Calculated properties

At the r2SCAN level, Mg3Pd5 in Pbam, orthorhombic shows a magnetic moment of 0.00 μB per formula unit. According to r2SCAN+rVV10, Mg2In2Se5 in Pm, monoclinic has a magnetic moment of 0.00 μB per formula unit. At the r2SCAN level, LiOCN in R3m, rhombohedral shows a magnetic moment of 0.00 μB per formula unit. At the BLYP level, Co3Ge2S2 in R-3m, rhombohedral shows a magnetic moment of 0.91 μB per formula unit. At the r2SCAN+U level, YTiO3 in P21, monoclinic shows a magnetic moment of 0.00 μB per formula unit. At the r2SCAN level, Be4Te3Se in P-4m2 shows a magnetic moment of 0.00 μB per formula unit. According to HSE06, CsMnAs in P4/nmm, tetragonal has a magnetic moment of 0.06 μB per formula unit. According to PBEsol, Ni2ZnIn in Fm-3m, cubic has a magnetic moment of 0.00 μB per formula unit. According to HSEsol, K2PbS2 in P31m, trigonal has a magnetic moment of 0.00 μB per formula unit. At the r2SCAN level, Nb6NiIn in Pm-3 shows a magnetic moment of 1.80 μB per formula unit. According to r2SCAN, Ba2NiTiO6 in R3m has a magnetic moment of 0.00 μB per formula unit. At the r2SCAN level, LiCrGe2O6 in C2/c, monoclinic shows a magnetic moment of 3.0 μB per formula unit. At the r2SCAN level, YFe4Ge6 in I-42m, tetragonal shows a magnetic moment of 0.00 μB per formula unit. At the r2SCAN+rVV10 level, InAlSn3N4 in Pm, monoclinic shows a magnetic moment of 0.00 μB per formula unit. At the PBE level, Rb2RuF6 in P-3m1, trigonal shows a magnetic moment of 2.00 μB per formula unit. At the r2SCAN level, Ni4SnAs3 in Imm2, orthorhombic shows a magnetic moment of 0.00 μB per formula unit.